Q: What does r2SCAN meta-GGA give for tetragonal Cu₄Ni₅ (I4/mmm, #139)?
A: The 400–700 nm absorption cross section per volume of a sphere in water in the small-particle limit is 19 μm²/μm³ and the 700–1350 nm absorption cross section per volume of a sphere in water in the small-particle limit is 3.9 μm²/μm³.

Task: estimate the r2SCAN meta-GGA result for tetragonal Al₄ZnRu₃ (P4/mmm, #123).
Answer: 400–700 nm absorption cross section per volume of a sphere in water in the small-particle limit 20 μm²/μm³ and 700–1350 nm absorption cross section per volume of a sphere in water in the small-particle limit 7.1 μm²/μm³

Q: What does r2SCAN+rVV10 give for monoclinic BiBaSb (P2₁/m, #11)?
A: The 400–700 nm absorption cross section per volume of a sphere in water in the small-particle limit is 14 μm²/μm³ and the 700–1350 nm absorption cross section per volume of a sphere in water in the small-particle limit is 4.1 μm²/μm³.

Task: estimate the r2SCAN meta-GGA result for tetragonal AuPd₃Sr₂Ge₄ (P4̄m2, #115).
Answer: 400–700 nm absorption cross section per volume of a sphere in water in the small-particle limit 35 μm²/μm³ and 700–1350 nm absorption cross section per volume of a sphere in water in the small-particle limit 4.4 μm²/μm³

Q: What does r2SCAN meta-GGA give for hexagonal RhHfGe (P6̄2m, #189)?
A: The 400–700 nm absorption cross section per volume of a sphere in water in the small-particle limit is 11 μm²/μm³ and the 700–1350 nm absorption cross section per volume of a sphere in water in the small-particle limit is 4.5 μm²/μm³.

Task: estimate the r2SCAN meta-GGA result for Sc3AuAl3Sn2 (P-62m).
Answer: 400–700 nm absorption cross section per volume of a sphere in water in the small-particle limit 13 μm²/μm³ and 700–1350 nm absorption cross section per volume of a sphere in water in the small-particle limit 4.6 μm²/μm³

Q: What does r2SCAN meta-GGA give for trigonal SnGaLa (P3m1, #156)?
A: The 400–700 nm absorption cross section per volume of a sphere in water in the small-particle limit is 11 μm²/μm³ and the 700–1350 nm absorption cross section per volume of a sphere in water in the small-particle limit is 4.8 μm²/μm³.

Q: What does r2SCAN meta-GGA give for trigonal Sn₂Pd₂Li (P3̄m1, #164)?
A: The 400–700 nm absorption cross section per volume of a sphere in water in the small-particle limit is 15 μm²/μm³ and the 700–1350 nm absorption cross section per volume of a sphere in water in the small-particle limit is 8.5 μm²/μm³.

Task: estimate the r2SCAN meta-GGA result for NiGeAs4 (P21/c).
Answer: 400–700 nm absorption cross section per volume of a sphere in water in the small-particle limit 9.3 μm²/μm³ and 700–1350 nm absorption cross section per volume of a sphere in water in the small-particle limit 3.4 μm²/μm³

Q: What does r2SCAN meta-GGA give for Mg15In4Sn (P4/mmm)?
A: The 400–700 nm absorption cross section per volume of a sphere in water in the small-particle limit is 7.9 μm²/μm³ and the 700–1350 nm absorption cross section per volume of a sphere in water in the small-particle limit is 2.2 μm²/μm³.

Task: estimate the r2SCAN meta-GGA result for tetragonal In₅MgCa₄ (P4/mmm, #123).
Answer: 400–700 nm absorption cross section per volume of a sphere in water in the small-particle limit 22 μm²/μm³ and 700–1350 nm absorption cross section per volume of a sphere in water in the small-particle limit 4.2 μm²/μm³

Task: estimate the r2SCAN+rVV10 result for rhombohedral Ti₂AsSe₂ (R3̄m, #166).
Answer: 400–700 nm absorption cross section per volume of a sphere in water in the small-particle limit 12 μm²/μm³ and 700–1350 nm absorption cross section per volume of a sphere in water in the small-particle limit 7.9 μm²/μm³

Task: estimate the r2SCAN meta-GGA result for orthorhombic Ga₃Ni₂Y (Cmcm, #63).
Answer: 400–700 nm absorption cross section per volume of a sphere in water in the small-particle limit 15 μm²/μm³ and 700–1350 nm absorption cross section per volume of a sphere in water in the small-particle limit 5.6 μm²/μm³

Task: estimate the r2SCAN meta-GGA result for Sr3LaB24 (Cmmm).
Answer: 400–700 nm absorption cross section per volume of a sphere in water in the small-particle limit 4.9 μm²/μm³ and 700–1350 nm absorption cross section per volume of a sphere in water in the small-particle limit 12 μm²/μm³

Q: What does r2SCAN meta-GGA give for monoclinic Zn₃Au₂Sr₂ (C2/m, #12)?
A: The 400–700 nm absorption cross section per volume of a sphere in water in the small-particle limit is 23 μm²/μm³ and the 700–1350 nm absorption cross section per volume of a sphere in water in the small-particle limit is 5.3 μm²/μm³.

Task: estimate the r2SCAN meta-GGA result for monoclinic Pd₃Y₂Ge₂ (C2/m, #12).
Answer: 400–700 nm absorption cross section per volume of a sphere in water in the small-particle limit 16 μm²/μm³ and 700–1350 nm absorption cross section per volume of a sphere in water in the small-particle limit 5.9 μm²/μm³

Q: What does r2SCAN meta-GGA give for tetragonal RhNiLaSbP (P4/nmm, #129)?
A: The 400–700 nm absorption cross section per volume of a sphere in water in the small-particle limit is 17 μm²/μm³ and the 700–1350 nm absorption cross section per volume of a sphere in water in the small-particle limit is 8.6 μm²/μm³.

Q: What does r2SCAN meta-GGA give for cubic Ga₄Pd₄Ca₃ (I4̄3m, #217)?
A: The 400–700 nm absorption cross section per volume of a sphere in water in the small-particle limit is 28 μm²/μm³ and the 700–1350 nm absorption cross section per volume of a sphere in water in the small-particle limit is 4.2 μm²/μm³.

Q: What does r2SCAN meta-GGA give for rhombohedral Ti₈C₃ON₃ (R3̄m, #166)?
A: The 400–700 nm absorption cross section per volume of a sphere in water in the small-particle limit is 20 μm²/μm³ and the 700–1350 nm absorption cross section per volume of a sphere in water in the small-particle limit is 5.7 μm²/μm³.

Task: estimate the r2SCAN meta-GGA result for hexagonal ZnAuLa (P6̄m2, #187).
Answer: 400–700 nm absorption cross section per volume of a sphere in water in the small-particle limit 31 μm²/μm³ and 700–1350 nm absorption cross section per volume of a sphere in water in the small-particle limit 4.4 μm²/μm³

Q: What does r2SCAN meta-GGA give for CaPt3Ga4 (P4/mmm)?
A: The 400–700 nm absorption cross section per volume of a sphere in water in the small-particle limit is 29 μm²/μm³ and the 700–1350 nm absorption cross section per volume of a sphere in water in the small-particle limit is 2.5 μm²/μm³.

Q: What does r2SCAN meta-GGA give for cubic TlHg (Pm3̄m, #221)?
A: The 400–700 nm absorption cross section per volume of a sphere in water in the small-particle limit is 25 μm²/μm³ and the 700–1350 nm absorption cross section per volume of a sphere in water in the small-particle limit is 1.9 μm²/μm³.

Q: What does r2SCAN meta-GGA give for Sc2TiN3 (I4/mmm)?
A: The 400–700 nm absorption cross section per volume of a sphere in water in the small-particle limit is 9.2 μm²/μm³ and the 700–1350 nm absorption cross section per volume of a sphere in water in the small-particle limit is 24 μm²/μm³.

Task: estimate the r2SCAN meta-GGA result for tetragonal Au₄PtPd₃ (I4/mmm, #139).
Answer: 400–700 nm absorption cross section per volume of a sphere in water in the small-particle limit 20 μm²/μm³ and 700–1350 nm absorption cross section per volume of a sphere in water in the small-particle limit 4.6 μm²/μm³

Task: estimate the r2SCAN meta-GGA result for hexagonal RhNi₄Ti (P6/mmm, #191).
Answer: 400–700 nm absorption cross section per volume of a sphere in water in the small-particle limit 8.7 μm²/μm³ and 700–1350 nm absorption cross section per volume of a sphere in water in the small-particle limit 2.6 μm²/μm³

Q: What does r2SCAN meta-GGA give for La2In5Sn (Pbam)?
A: The 400–700 nm absorption cross section per volume of a sphere in water in the small-particle limit is 16 μm²/μm³ and the 700–1350 nm absorption cross section per volume of a sphere in water in the small-particle limit is 3.6 μm²/μm³.

Q: What does r2SCAN meta-GGA give for trigonal InAg₆La₂ (P3̄m1, #164)?
A: The 400–700 nm absorption cross section per volume of a sphere in water in the small-particle limit is 29 μm²/μm³ and the 700–1350 nm absorption cross section per volume of a sphere in water in the small-particle limit is 4.6 μm²/μm³.

Task: estimate the r2SCAN meta-GGA result for monoclinic PdRhHf₂ (C2/m, #12).
Answer: 400–700 nm absorption cross section per volume of a sphere in water in the small-particle limit 16 μm²/μm³ and 700–1350 nm absorption cross section per volume of a sphere in water in the small-particle limit 5.6 μm²/μm³

Q: What does r2SCAN meta-GGA give for hexagonal CuCeSi (P6₃/mmc, #194)?
A: The 400–700 nm absorption cross section per volume of a sphere in water in the small-particle limit is 19 μm²/μm³ and the 700–1350 nm absorption cross section per volume of a sphere in water in the small-particle limit is 5.1 μm²/μm³.

Q: What does r2SCAN meta-GGA give for SrHfRh (P4/nmm)?
A: The 400–700 nm absorption cross section per volume of a sphere in water in the small-particle limit is 19 μm²/μm³ and the 700–1350 nm absorption cross section per volume of a sphere in water in the small-particle limit is 6.0 μm²/μm³.

Task: estimate the r2SCAN meta-GGA result for tetragonal AlZn₂Ag₃ (P4/mmm, #123).
Answer: 400–700 nm absorption cross section per volume of a sphere in water in the small-particle limit 13 μm²/μm³ and 700–1350 nm absorption cross section per volume of a sphere in water in the small-particle limit 4.3 μm²/μm³

Q: What does r2SCAN meta-GGA give for orthorhombic GaPd₂Y₂ (Immm, #71)?
A: The 400–700 nm absorption cross section per volume of a sphere in water in the small-particle limit is 26 μm²/μm³ and the 700–1350 nm absorption cross section per volume of a sphere in water in the small-particle limit is 5.4 μm²/μm³.